Computed values

Cu₆PdAl₇Se₁₄ (P4̄m2); DFT-PBEsol; E_form: -0.57 eV atom⁻¹
VMo₃B₄ (Pm); PET-OMAD-S (machine-learned potential); V/N: 9.9 Å^3/atom
Rb2CeI4Br2 (C2/m); r2SCAN+rVV10; E_hull: 48 meV per atom; cohesive energy of the solid: 3.28 eV atom⁻¹; crystal density: 4.42 g/cm3; energy of formation including the spin-orbit interaction: -1.637 eV atom⁻¹
ZrZnGa₂ (P4/mmm); hybrid DFT (HSE06); lowest Γ-point phonon frequency excluding acoustic modes (imaginary reported as negative): 128.5 cm⁻¹